Computed values

ordered WSSe0.5Te0.5 in Cm, atomically thin sheet, 2 layers / HSE06+D3 / cleaving energy: 0.42 J/m2
GeAs2Te4 in R-3m, atomically thin sheet, 2 layers / rVV10 / cleaving energy: 0.46 J/m2
ordered BiSbS1.5Te1.5 in P2/m, atomically thin sheet, 3 layers / r2SCAN+D4 / cleaving energy: 0.23 J/m2
Pt3SeS5 in Cm, sheet, 2 layers / rVV10 / cleaving energy: 0.52 J/m2
ordered In0.5Ga0.5Se in Pmm2, atomically thin sheet, 2 layers / MACE-MPA-0+D3(BJ) (machine-learned potential) / cleaving energy: 0.28 J/m2
InGa2TeSe2 in Cm, atomically thin sheet, 1 layer / r2SCAN+D3(BJ) / cleaving energy: 0.25 J/m2
ordered W0.2Mo0.8SSe in Cm, atomically thin sheet, 2 layers / r2SCAN+D3(BJ) / cleaving energy: 0.45 J/m2
ordered W0.5Mo0.5Te2 in Pmn21, atomically thin sheet, 1 layer / r2SCAN+D3(BJ) / cleaving energy: 0.41 J/m2